Simulation summary

SevenNet-0 (machine-learned potential) predicts that Au1 Pt1 (#123) has a volume of the conventional unit cell of 33.63 Å³, a number of formula units Z of 1 and a volume per atom of 16.82 Å³.
r²SCAN predicts that RbLi5Bi2 (P3m1) has a volume of the conventional unit cell of 220.7 Å³ and a number of formula units Z of 1.
r2SCAN+rVV10 gives C17H11AuClN5Pt (#36) a volume of the conventional unit cell of 1655 Å³ and a number of formula units Z of 4.
PET-MAD-S 1.6 (machine-learned potential) predicts that Hg3 S6 Se2 Zn5 (#156) has a volume of the conventional unit cell of 362.7 Å³, a number of formula units Z of 1 and a volume per atom of 22.67 Å³.
r²SCAN predicts that hexagonal VB2 has a volume of the conventional unit cell of 23.25 Å³ and a number of atoms in the cell of 3.
LDA predicts that C5 Cr1 Si3 Ti1 (#156) has a volume of the conventional unit cell (10 atoms) of 108.1 Å³.
r2SCAN+rVV10 predicts that In1 Na1 Sb4 (#15) has a volume of the conventional unit cell of 790.3 Å³ and a number of atoms in the cell of 24.
PBEsol gives Ga1 Na1 O2 (#160) a volume of the conventional unit cell (hexagonal axes) of 125.7 Å³ and a number of formula units Z of 3.